Calculated properties

[PET-MAD-S 1.6 (machine-learned potential)] YScZnIn in F-43m: unit-cell volume (Z = 4) = 360.9 Å³
[r2SCAN+rVV10] TlBeF3 in Pnma: unit cell volume = 295.6 Å³, number of formula units Z = 4, volume per atom = 14.78 Å³
[PET-OMAD-S (machine-learned potential)] ordered Cs0.25Rb0.75Br2 in Cm: cell volume V = 979.8 Å³, number of atoms in the cell = 24
[EAM (force field)] Cu2Ag3Al4 in Fmm2: cell volume V (36 atoms) = 568.6 Å³, volume per atom = 15.79 Å³